TiSiO4 (space group Cmmm); vdW-DF3-opt1; incompressibility: 257 GPa